First-principles data

* InGaSb2(001) (P-4m2) [zincblende (100)]/cadmium tin arsenide (100) (I-42d) heterostructure, coincidence cell 3: r²SCAN+rVV10 (remark: not checked against measurements) VBO (InGaSb2 − CdSnAs2) 0.56 eV, CBO (InGaSb2 − CdSnAs2) 0.41 eV
* Cm ScAl3N4(010) [wurtzite (11-20)] on P63mc AlN(11-20): r²SCAN+rVV10 with HSE06 band edges VBO (ScAl3N4 − AlN) -0.00118 eV, CBO (ScAl3N4 − AlN) -0.606 eV
* magnesium iodide (0001) (P-3m1)/strontium fluoride (111) (Fm-3m) heterostructure: r²SCAN+rVV10 with HSE06 band edges VBO (MgI2 − SrF2) 2.67 eV, CBO (MgI2 − SrF2) -2.26 eV
* Si3Ge(110) (P-4m2) [diamond structure (100)]/bismuth oxyfluoride (001) (P4/nmm) heterostructure: r²SCAN+rVV10 with HSE06 band edges VBO (Si3Ge − BiOF) 2.61 eV
* PbTi3O7(100) (P21/m)/Ga2AsP(100) (P-4m2) [zincblende (110)] heterostructure: r²SCAN+rVV10 with HSE06 band edges VBO (PbTi3O7 − Ga2AsP) -1.48 eV, CBO (PbTi3O7 − Ga2AsP) 0.05 eV
* rubidium iodide (110) (Fm-3m)/Ca2Ga2O5(010) (Ima2) heterostructure: r²SCAN+rVV10 with HSE06 band edges VBO (RbI − Ca2Ga2O5) -0.213 eV, CBO (RbI − Ca2Ga2O5) 0.388 eV
* F-43m GaAs(110) on Pcca BiGaO3(001): r²SCAN+rVV10 with HSE06 band edges VBO (GaAs − BiGaO3) 2.29 eV, CBO (GaAs − BiGaO3) 0.658 eV
* calcium zirconate (010) (Pnma)/palladium disulfide (001) (Pbca) heterostructure: r²SCAN+rVV10 with HSE06 band edges VBO (CaZrO3 − PdS2) -1.58 eV, CBO (CaZrO3 − PdS2) 3.15 eV
* Ca2AsI(10-14) (R-3m)/gallium nitride (100) (F-43m) heterostructure: r²SCAN+rVV10 with HSE06 band edges VBO (Ca2AsI − GaN) 1.64 eV, CBO (Ca2AsI − GaN) 0.744 eV
* germanium monosulfide (100) (Pnma)/manganese dioxide (101) (P42/mnm) heterostructure: r²SCAN+rVV10 with HSE06 band edges VBO (GeS − MnO2) 1.41 eV, CBO (GeS − MnO2) 1.32 eV
* alumina(100) (C2/m)/InGaN2(100) (Pmc21) [wurtzite (11-20)] heterostructure: r²SCAN+rVV10 with HSE06 band edges VBO (Al2O3 − InGaN2) -1.37 eV, CBO (Al2O3 − InGaN2) 3.67 eV
* Cmce LaOS(201) on Fm-3m AgCl(110): r²SCAN+rVV10 with HSE06 band edges VBO (LaOS − AgCl) 1.35 eV, CBO (LaOS − AgCl) 1.50 eV
* copper aluminum oxide (01-12) (R-3m)/VFeSb(100) (F-43m) heterostructure: r²SCAN+rVV10 with HSE06 band edges VBO (CuAlO2 − VFeSb) -1.51 eV, CBO (CuAlO2 − VFeSb) 0.54 eV
* molybdenum ditelluride (0001) (P63/mmc)/aluminum titanate (010) (Cmcm) heterostructure: r²SCAN+rVV10 with HSE06 band edges VBO (MoTe2 − Al2TiO5) 3.56 eV, CBO (MoTe2 − Al2TiO5) 0.0440 eV
* Ba3In2O6(001) (I4/mmm)/zinc telluride (100) (F-43m) heterostructure: r²SCAN+rVV10 with HSE06 band edges VBO (Ba3In2O6 − ZnTe) -1.89 eV, CBO (Ba3In2O6 − ZnTe) -1.81 eV
* magnesium fluoride (110) (P42/mnm)/yttrium orthosilicate (10-1) (C2/c) heterostructure: r²SCAN+rVV10 with HSE06 band edges VBO (MgF2 − Y2SiO5) -3.67 eV, CBO (MgF2 − Y2SiO5) -0.594 eV
* I-42d AgAlSe2(101) on C2/m Ga2O3(100): r²SCAN+rVV10 with HSE06 band edges VBO (AgAlSe2 − Ga2O3) 2.95 eV, CBO (AgAlSe2 − Ga2O3) 1.10 eV
* P63mc MgTe(10-10) on R-3 CaPdF6(10-11), fit 2: r²SCAN+rVV10 with HSE06 band edges VBO (MgTe − CaPdF6) 2.94 eV, CBO (MgTe − CaPdF6) 1.62 eV
* zirconia(111) (Fm-3m)/KPrTe2(0001) (R-3m) heterostructure: r²SCAN+rVV10 with HSE06 band edges (remark: 4f levels left out) VBO (ZrO2 − KPrTe2) -4.80 eV, CBO (ZrO2 − KPrTe2) -1.40 eV
* calcium metaniobate (100) (Pbcn)/CaNb2O4(010) (Pbcm) heterostructure: r²SCAN+rVV10 with HSE06 band edges VBO (CaNb2O6 − CaNb2O4) -4.91 eV, CBO (CaNb2O6 − CaNb2O4) -1.71 eV
* F-43m SiGe(110) on Fm-3m ThO2(110): r²SCAN+rVV10 with HSE06 band edges VBO (SiGe − ThO2) 4.19 eV, CBO (SiGe − ThO2) -0.833 eV
* P-3m1 CaMg2As2(0001) on C2221 Y3TaO7(110): r²SCAN+rVV10 with HSE06 band edges VBO (CaMg2As2 − Y3TaO7) 3.60 eV, CBO (CaMg2As2 − Y3TaO7) 0.38 eV
* tungsten trioxide (001) (P4/nmm)/La4Ti3O12(10-14) (R-3) heterostructure: r²SCAN+rVV10 with HSE06 band edges VBO (WO3 − La4Ti3O12) -0.749 eV, CBO (WO3 − La4Ti3O12) -3.58 eV
* V2MoO8(010) (Cmm2)/copper(I) iodide (10-10) (P63mc) heterostructure: r²SCAN+rVV10 with HSE06 band edges VBO (V2MoO8 − CuI) -1.29 eV, CBO (V2MoO8 − CuI) -1.94 eV
* hafnium triselenide (001) (P21/m)/silicon diselenide (110) (Ibam) heterostructure: r²SCAN+rVV10 with HSE06 band edges VBO (HfSe3 − SiSe2) 0.533 eV, CBO (HfSe3 − SiSe2) -1.30 eV
* Fm-3m PbS(100) on Amm2 BaTiO3(100): r²SCAN+rVV10 with HSE06 band edges VBO (PbS − BaTiO3) 2.81 eV
* hafnium oxide (011) (Pbca)/germanium dioxide (10-10) (P3121) heterostructure: r²SCAN+rVV10 with HSE06 band edges VBO (HfO2 − GeO2) 0.659 eV, CBO (HfO2 − GeO2) 1.24 eV
* P-3m1 La2O2Se(0001) on Pnma GeS(001): r²SCAN+rVV10 with HSE06 band edges VBO (La2O2Se − GeS) -1.23 eV, CBO (La2O2Se − GeS) 0.34 eV
* F-43m ZnSe(110) on P-4m2 InGaP2(100) [zincblende (110)], fit 3: r²SCAN+rVV10 (remark: this method missed its lab check) VBO (ZnSe − InGaP2) -0.53 eV, CBO (ZnSe − InGaP2) -0.14 eV